DFT (r2SCAN) gives Y4ZrAg5 (#123) a formation energy relative to the convex hull of 47 meV atom⁻¹, a crystal binding energy relative to isolated atoms of 3.89 eV per atom, a D(E_F) of 0.56 per eV per atom, a bare electronic specific heat coefficient γ of 13.2 mJ/(mol K²) and a crystal density of 7.10 g/cm³.

PBEsol+DMFT gives NbPtGe (P21/m) a linear specific heat coefficient γ of 2.970 mJ/(mol K²).

PBEsol+DMFT at 600 K with a fixed double counting gives HfNi4As2 (#136) a magnetic-ion contribution to the states at the poorer edge of the DMFT gap (0 if there is no gap or a wide band sets it) of 0.00 % and an electronic heat capacity coefficient by DMFT of 20.58 mJ/(mol K²).

DFT (r2SCAN) predicts that Sr3WN3 (#176) has a formation energy relative to the convex hull of 39 meV atom⁻¹, a crystal binding energy relative to isolated atoms of 4.94 eV per atom, a D(E_F) of 0.12 per eV per atom, a bare electronic specific heat coefficient γ of 1.96 mJ/(mol K²), a crystal density of 5.56 g/cm³ and a formation energy with SOC of -0.969 eV per atom.

DFT (r2SCAN) predicts that V2SnC (#166) has a formation energy relative to the convex hull of 58 meV atom⁻¹, a crystal binding energy relative to isolated atoms of 5.43 eV per atom, a D(E_F) of 0.61 per eV per atom, a bare electronic specific heat coefficient γ of 5.76 mJ/(mol K²), a crystal density of 7.01 g/cm³ and a formation energy with SOC of -0.371 eV per atom.

DFT (r2SCAN) predicts that SrCaPd2Ga4 (#38) has a formation energy relative to the convex hull of 41 meV atom⁻¹, a crystal binding energy relative to isolated atoms of 3.60 eV per atom, a D(E_F) of 0.44 per eV per atom, a bare electronic specific heat coefficient γ of 8.32 mJ/(mol K²) and a crystal density of 6.26 g/cm³.

DFT (r2SCAN) gives LaMg2Cu2Ge2 (R-3m) a formation energy relative to the convex hull of 30 meV atom⁻¹, a crystal binding energy relative to isolated atoms of 3.73 eV per atom, a D(E_F) of 0.23 per eV per atom, a bare electronic specific heat coefficient γ of 3.85 mJ/(mol K²) and a crystal density of 5.77 g/cm³.

DFT (r2SCAN) gives SrMg4Sn2 (#136) a formation energy relative to the convex hull of 17 meV atom⁻¹, a crystal binding energy relative to isolated atoms of 2.55 eV per atom, a D(E_F) of 0.38 per eV per atom, a bare electronic specific heat coefficient γ of 6.30 mJ/(mol K²), a crystal density of 3.81 g/cm³ and a formation energy with SOC of -0.382 eV per atom.